Simulation summary

formula; space group; functional; optical constant k of the film at 365 nm; n (film, λ = 365 nm)
Li6Cd5SnSb4; I-4; r²SCAN+rVV10, with independent particles; 2.69; 3.28